Task: estimate the r2SCAN result for SrAuIn₅ in No. 123.
Answer: elastic constant (C11) 84.5 GPa, elastic constant (C12) 27.3 GPa, elastic constant (C13) 35.2 GPa, elastic constant (C33) 74.4 GPa, elastic constant (C44) 11.6 GPa and elastic constant (C66) 22.4 GPa

Task: estimate the r²SCAN+rVV10 result for Cr₂TiTe₆ in No. 12.
Answer: elastic constant (C11) 40.4 GPa, elastic constant (C12) 20.9 GPa, elastic constant (C13) 21.3 GPa, elastic constant (C22) 68.4 GPa, elastic constant (C23) 21.8 GPa and elastic constant (C33) 68.5 GPa

Q: What does r²SCAN+rVV10 give for AlC₃NH₈Cl₂ in No. 2?
A: The elastic constant (C24) is -0.6 GPa, the elastic constant (C25) is 0.1 GPa, the elastic constant (C26) is 0.2 GPa, the elastic constant (C34) is 0.8 GPa, the elastic constant (C35) is -0.6 GPa and the elastic constant (C36) is 0.7 GPa.

Task: estimate the r2SCAN result for TaNbCrMn in No. 99.
Answer: elastic constant (C11) 413 GPa, elastic constant (C12) 128 GPa, elastic constant (C13) 123 GPa, elastic constant (C33) 384 GPa, elastic constant (C44) 76.2 GPa and elastic constant (C66) 75.6 GPa